First-principles data

We ran DFT (r2SCAN) on Pd7SnTe2 (I4/mmm) and found that its L* is 78, its CIELAB a* (+ red, − green) is 5, its b* value is 10 and its CIELAB chroma C* is 11.

We ran rVV10 on a neutral bromine vacancy defect (v_Br) (site 2 of 3) in monoclinic molybdenum tetrabromide (MoBr4) (C2/m, No. 12) (30-atom cell) and found that its M_tot per cell is 3 μB and its maximum atom-resolved spin moment is 0.800 μB.

We ran DFT (r2SCAN) on melt-quenched amorphous W–Ta–Ni (62 at.% W, 27 at.% Ta and 11 at.% Ni) (remark: a learned potential made the glass) and found that its mass per unit volume is 17.214 g/cm³, its average number of nearest neighbors per atom is 12.747, its average bond length is 2.875 Å and its energy of formation from the elements is 0.266 eV per atom.

We ran DFT (LDA) on tetragonal Au6CrHf (P4/mmm, No. 123) (remark: not the ground state) and found that its total magnetic moment per atom is 0.6 Bohr magnetons per atom.

We ran DFT (r2SCAN) on monoclinic Ca2AsPO7 (Cm, No. 8) and found that its elastic constant C11 is 161 GPa, its elastic constant C12 is 42.7 GPa, its elastic constant C13 is 59.0 GPa, its elastic constant C22 is 130 GPa, its elastic constant C23 is 80.6 GPa and its elastic constant C33 is 127 GPa.

We ran DFT (r2SCAN) on Ta4FeC2 (Cmcm) and found that its DOS at E_F is 0.42 per eV per atom.

When cubic Ba4GeP4 (P-43n, No. 218) is calculated with r²SCAN+rVV10 and r²SCAN, the elastic constant C11 is 88.9 GPa, the elastic constant C12 is 22.9 GPa and the elastic constant C44 is 18.3 GPa.

When tetragonal ZrGeTe (P4/nmm, No. 129) is calculated with DFT (r2SCAN), the electron-phonon coupling strength is 0.19, the relative contribution of the three lowest phonon branches to λ is 18 %, the SC transition temperature (Tc) is 0.00 K, the T_c^aniso is 0.00 K, the electronic heat capacity coefficient renormalised by electron-phonon coupling is 1.8 mJ/(K² mol of formula units) and the spin-summed Fermi-level DOS is 0.21 per eV per atom.